DFT results

Task: estimate the r2SCAN result for IrRuSrP2 in I-4m2.
Answer: V_zz(P) -2.55 ×10²¹ V/m² and η_Q(P) 0.93

Q: What does r2SCAN give for Bi2GaIn8 in Immm?
A: The V_zz(Ga) is 5.46 ×10²¹ V/m², the η_Q(Ga) is 0.15, the absolute value of eQV_zz/h at the gallium nucleus is 22.6 MHz, the Ga NQR frequency ν_NQR (highest line) is 11.3 MHz, the V_zz(Bi) is 19.3 ×10²¹ V/m² and the η_Q(Bi) is 0.95.